Computed values

Compound  Space group  Theory  Au 5d orbital occupancy per atom  Band center ε_5d − E_F of occupied Au states [eV]  Ga 4s orbital occupancy per atom  Band center ε_4s − E_F of occupied Ga states [eV]  Ga 4p orbital occupancy per atom  Band center ε_4p − E_F of occupied Ga states [eV]
Sr2Au4Ga3Sb  P-4m2  r2SCAN  9.6  -5.08  1.5  -6.29  2.5  -3.08